We ran PBEsol on Ge7 Nb10 (P-31m, No. 162) and found that its cell volume V is 278.7 Å³ and its number of formula units Z is 1.